Calculations on rhombohedral Y₈PtTe₄S₃ (space group R-3m) with r2SCAN+rVV10 yield a principal component of the electric field gradient at the sulfur site of 1.52 ×10²¹ V/m², a quadrupole asymmetry parameter for sulfur of 0.70, an abs(CQ) for S of 2.55 MHz and a highest-frequency S NQR line of 1.37 MHz.

Calculations on orthorhombic Zr₂RuSi₂ (space group Immm) with r2SCAN+SOC yield a mean density of states in a window of roughly ±0.2 eV centred on EF of 0.517 states/eV per atom.

With DFT (r2SCAN), we obtain for orthorhombic MgHF (space group Pmn2₁) a me* of 0.62 m_e.

With G0W0 from HSE06, we obtain for monoclinic ScMoO₂ (space group C2/c) a CBM spin splitting ΔE_CBM (G₀W₀/HSE06) of 0.00 eV and a VBM spin splitting (G0W0, HSE06 starting point) of 0.00 eV.